Simulation summary

Compound	Symmetry	Method	Remark	Result
La12Si5Bi	Immm	r²SCAN	-	bulk modulus B<sub>0</sub> 46 GPa
Tl2MnZr2Te6	C2/m	r²SCAN+rVV10	-	unsigned on-site spin magnetic moment (Mn, w/ SOC) 4.41 Bohr magnetons
Mn<sub>2</sub>AlB<sub>2</sub>	P4/mbm, #127	r²SCAN	metallic, and in good metals electrons carry most of the heat	B/G 1.24; longitudinal speed of sound 9.15 km/s; speed of sound (transverse waves) 5.70 km/s; average sound velocity 6.28 km/s; θ<sub>D</sub> 907 K; κ<sub>min</sub> 2.7 W/(m·K)
Tl<sub>3</sub>TmSc<sub>2</sub>Te<sub>6</sub>	C2/m, #12	r²SCAN+rVV10	-	d<sub>NN</sub>(Sc–Te) 2.95 Å; d<sub>NN</sub>(Tm–Te) 3.02 Å; d<sub>NN</sub>(Tl–Te) 3.38 Å